{"formula": "Ba5Sn2Sb6", "sg": "Pbam", "xc": "r²SCAN+rVV10", "ΔEf [eV per atom]": -0.99}
{"formula": "TiGeF₆", "sg": "Cc, #9", "xc": "r2SCAN", "ΔEf [eV per atom]": -3.09}
{"formula": "ZrSc2Pt3Cd3", "sg": "Amm2", "xc": "HSE06", "ΔEf [eV per atom]": -0.82}
{"formula": "MgAl₂GeN₄", "sg": "I-42m, #121", "xc": "r²SCANh", "ΔEf [eV per atom]": -1.16}
{"formula": "MoRu2Cu", "sg": "I4/mmm", "xc": "optB86b-vdW", "ΔEf [eV per atom]": 0.15}
{"formula": "Sc₂SnSe₃S", "sg": "Cm, #8", "xc": "PET-OMat-S (machine-learned potential)", "ΔEf [eV per atom]": -1.36}
{"formula": "orthorhombic Ni₄B₃", "xc": "r2SCAN", "ΔEf [eV per atom]": -0.28, "lab value": "formation enthalpy -179.1 kJ/mol (orthorhombic, 298 K)"}
{"formula": "Y12Co6Pb", "sg": "Im-3", "xc": "r2SCAN", "ΔEf [eV per atom]": -0.18}
{"formula": "GeN", "sg": "C2/m, #12", "xc": "r2SCAN", "ΔEf [eV per atom]": -0.08}
{"formula": "ScHf₂Sb", "sg": "I-4, #82", "xc": "r2SCAN", "ΔEf [eV per atom]": -0.53}
{"formula": "DyAl₃C₃", "sg": "P6₃/mmc, #194", "xc": "r2SCAN", "ΔEf [eV per atom]": -0.44}
{"formula": "C₁₁H₁₆Cl₂HgN₄", "sg": "P-1, #2", "xc": "r²SCAN+rVV10", "ΔEf [eV per atom]": -0.14}
{"formula": "CaGe₂Si₂", "sg": "P6₃/mmc, #194", "xc": "HSE06", "remark": "doubtful: it includes the strain energy of another functional's geometry", "ΔEf [eV per atom]": -0.02}
{"formula": "CrBr₂Cl", "sg": "P1, #1", "xc": "rVV10", "ΔEf [eV per atom]": -1.17}
{"formula": "AcSI", "sg": "R-3m, #166", "xc": "r²SCAN+rVV10", "ΔEf [eV per atom]": -2.25}
{"formula": "SrAuGa₂Ge", "sg": "Imm2, #44", "xc": "r2SCAN", "ΔEf [eV per atom]": -0.53}